Calculated properties

HSE06 hybrid DFT run on Hf4N4Sc in I4/m finished: unit-cell volume = 231.6 Å³, number of atoms in the cell = 18